With HSE06+D3, we obtain for brannerite-type MgV2O6 in C2/m a unit cell volume (Z = 2) of 196.2 Å³ and a volume per atom of 10.90 Å³.
With rev-vdW-DF2, we obtain for hexagonal GaTe in P6_3/mmc, no. 194 a unit cell volume of 246.1 Å³, a number of atoms in the cell of 8 and a volume per atom of 30.77 Å³.
Calculations on AlYN2 in C2/m, no. 12 with PBEsol yield a unit cell volume of 281.3 Å³ and a number of formula units Z of 6.
With vdW-DF2, we obtain for PtB2O4 in C2/c, no. 15 a unit cell volume (Z = 4) of 274.8 Å³ and a volume per atom of 9.813 Å³.
With r2SCAN, we obtain for VTaNbC3 in I4mm a unit cell volume (Z = 2) of 127.2 Å³ and a volume per atom of 10.60 Å³.
With r2SCAN+rVV10, we obtain for WS4 in P21 a unit cell volume (20 atoms) of 443.0 Å³.
Calculations on HfBa2S4 in I4/mmm, no. 139 with HSE06 yield a unit cell volume of 385.6 Å³ and a number of atoms in the cell of 14.
Calculations on Pd2Ca2Sb in Fdd2, no. 43 with r2SCAN yield a unit cell volume (Z = 8) of 922.8 Å³.
With r2SCAN, we obtain for Au5Ni in C2/m, no. 12 a unit cell volume of 197.5 Å³ and a number of atoms in the cell of 12.
With PET-OMAD-S (machine-learned potential), we obtain for InCu6Y6Ge2 in C2/m, no. 12 a unit cell volume of 582.0 Å³ and a number of atoms in the cell of 30.
With HSE06, we obtain for Ca2HFBr2 in P-4m2, no. 115 a unit cell volume (6 atoms) of 130.8 Å³.
With PBEsol, we obtain for Cs2BrI in P4/mmm, no. 123 a unit cell volume of 168.2 Å³, a number of formula units Z of 1 and a volume per atom of 42.06 Å³.